Calculated properties

S₄Se₂Te₂V₃W (space group P3m1)
functional: rev-vdW-DF2
remark: another spin order may be lower
net moment: 2.52 μB per formula unit

Cs2NiO2 (space group I4/mmm)
functional: HSEsol
remark: other calculations of this phase find no net moment
net magnetic moment: 2.0 μB/formula unit

HgMn₁₁O₁₆ (space group C2)
functional: r2SCAN meta-GGA
remark: another spin order may be lower
total magnetic moment per formula unit: 5.01 μB

Fe₆GeLa₃Si₂ (space group C2/m)
functional: DFT (PBEsol)
remark: doubtful: it relaxed to a cell whose proportions differ from the given one's by over 8%; another spin order may be lower
total magnetic moment: 7.31 μB/formula unit